1. Hg3Zn3S4Se2 [P3m1, #156], uniaxially strained by -0.75% along [11-20]: DFT (PBEsol) cell volume per atom 23.2 Å^3/atom